Formula  Space group  Theory  Result
monoclinic Y2ZnAuAl4  Pm, monoclinic  GGA-PBEsol  unit cell volume 150.6 Å³; number of formula units Z 1
cubic ZnPtSn  F-43m, cubic  MACE-MPA-0 (machine-learned potential)  unit cell volume (Z = 4) 242.3 Å³; volume per atom 20.19 Å³
monoclinic InGaNAs  Pm, monoclinic  r²SCAN  unit cell volume 151.9 Å³; number of formula units Z 2
monoclinic Ni3Sn4  C2/m, monoclinic  GGA-PBEsol  unit cell volume (14 atoms) 244.5 Å³